{"formula": "FeCo3", "sg": "P4/mmm, tetragonal", "xc": "vdW-DF2", "total moment μ_tot [μB per formula unit]": 7.25}
{"formula": "PtCoNi2B2", "sg": "Fmm2, orthorhombic", "xc": "DFT-PBE", "remark": "another spin order may be lower", "net moment per formula unit [μB]": 0.92}
{"formula": "α-TeO2", "xc": "r²SCAN+U", "M_tot per f.u. [μ_B]": 0.00}
{"formula": "CaPt5Sn", "sg": "R-3m", "xc": "DFT-r2SCAN", "total moment μ_tot [μB per formula unit]": 0.00}
{"formula": "CoNiCu5", "sg": "C2/c, monoclinic", "xc": "DFT-PBEsol", "remark": "another spin order may be lower", "total magnetic moment [μB per formula unit]": 1.69}
{"formula": "Bi2MnTe4", "sg": "R-3m, rhombohedral", "xc": "r²SCAN+rVV10", "total magnetic moment per formula unit [μB]": 0.00}
{"formula": "Li6LuP3", "sg": "P-3m1", "xc": "DFT-r2SCAN", "total spin moment [μB/formula unit]": 0.00}
{"formula": "Gd3TcO7", "sg": "Amm2, orthorhombic", "xc": "DFT-r2SCAN", "remark": "the magnetic order is undecided", "total magnetic moment [μB per formula unit]": 0.00}
{"formula": "NaOsF6", "sg": "R-3, rhombohedral", "xc": "r²SCANh", "remark": "other calculations of this phase find no net moment", "net magnetic moment [μB per formula unit]": 3.00}
{"formula": "RbCdZrF7", "sg": "Cmcm, orthorhombic", "xc": "DFT-r2SCAN", "net moment [μB/formula unit]": 0.00}
{"formula": "NaNbS2", "sg": "P6_3/mmc, hexagonal", "xc": "r²SCAN+rVV10", "total magnetic moment [μB per formula unit]": 0.00}
{"formula": "Zn5Te4S", "sg": "Imm2, orthorhombic", "xc": "r²SCANh", "total spin moment [μB/formula unit]": 0.00}